DFT results

According to r2SCAN meta-GGA, SrAg2In5 (space group Immm) has an absorption of a small sphere in water (400 to 700 nm) of 12 μm²/μm³ and an absorption of a small sphere in water (700 to 1350 nm) of 2.5 μm²/μm³.
At the r2SCAN meta-GGA level, Ti2MnIr (space group P4/mmm) shows an absorption of a small sphere in water (400 to 700 nm) of 7.4 μm²/μm³ and an absorption of a small sphere in water (700 to 1350 nm) of 2.2 μm²/μm³.
According to r2SCAN meta-GGA, Ba5Zn4Al (space group P4/mmm) has an absorption of a small sphere in water (400 to 700 nm) of 35 μm²/μm³ and an absorption of a small sphere in water (700 to 1350 nm) of 7.8 μm²/μm³.
According to r2SCAN meta-GGA, Th2Au3Zn (space group Imm2) has an absorption of a small sphere in water (400 to 700 nm) of 22 μm²/μm³ and an absorption of a small sphere in water (700 to 1350 nm) of 4.7 μm²/μm³.
At the r2SCAN meta-GGA level, CaYSi3 (space group Cmcm) shows an absorption of a small sphere in water (400 to 700 nm) of 18 μm²/μm³ and an absorption of a small sphere in water (700 to 1350 nm) of 5.7 μm²/μm³.
According to r2SCAN meta-GGA, Zr3C2Sb (space group P63/mmc) has an absorption of a small sphere in water (400 to 700 nm) of 19 μm²/μm³ and an absorption of a small sphere in water (700 to 1350 nm) of 5.4 μm²/μm³.
According to r2SCAN meta-GGA, Y2Pd14B5 (space group I41/amd) has an absorption of a small sphere in water (400 to 700 nm) of 16 μm²/μm³ and an absorption of a small sphere in water (700 to 1350 nm) of 5.2 μm²/μm³.
At the r2SCAN meta-GGA level, Heusler HoPd2Sn shows an absorption of a small sphere in water (400 to 700 nm) of 24 μm²/μm³ and an absorption of a small sphere in water (700 to 1350 nm) of 5.8 μm²/μm³.
According to r2SCAN meta-GGA, Ca4Pd7Au6 (space group Im-3m) has an absorption of a small sphere in water (400 to 700 nm) of 19 μm²/μm³ and an absorption of a small sphere in water (700 to 1350 nm) of 7.9 μm²/μm³.
According to r2SCAN meta-GGA, ZrAu6Zn5 (space group Cmmm) has an absorption of a small sphere in water (400 to 700 nm) of 12 μm²/μm³ and an absorption of a small sphere in water (700 to 1350 nm) of 3.4 μm²/μm³.
At the r²SCAN+rVV10 level, Sc4SnTe3 (space group I4/mmm) shows an absorption of a small sphere in water (400 to 700 nm) of 17 μm²/μm³ and an absorption of a small sphere in water (700 to 1350 nm) of 9.9 μm²/μm³.
At the r2SCAN meta-GGA level, Sc2AgIn (space group P4/mmm) shows an absorption of a small sphere in water (400 to 700 nm) of 20 μm²/μm³ and an absorption of a small sphere in water (700 to 1350 nm) of 6.0 μm²/μm³.
At the r2SCAN meta-GGA level, La2Y2Ag (space group I4/mmm) shows an absorption of a small sphere in water (400 to 700 nm) of 18 μm²/μm³ and an absorption of a small sphere in water (700 to 1350 nm) of 4.9 μm²/μm³.
At the r2SCAN meta-GGA level, Y2Pt3Al4Ge (space group P-4m2) shows an absorption of a small sphere in water (400 to 700 nm) of 21 μm²/μm³ and an absorption of a small sphere in water (700 to 1350 nm) of 5.4 μm²/μm³.
According to r²SCAN+rVV10, Sr4N2Br (space group R-3m) has an absorption of a small sphere in water (400 to 700 nm) of 7.7 μm²/μm³ and an absorption of a small sphere in water (700 to 1350 nm) of 1.5 μm²/μm³.
According to r2SCAN meta-GGA, Ti5WC6 (space group C2/m) has an absorption of a small sphere in water (400 to 700 nm) of 8.8 μm²/μm³ and an absorption of a small sphere in water (700 to 1350 nm) of 9.3 μm²/μm³.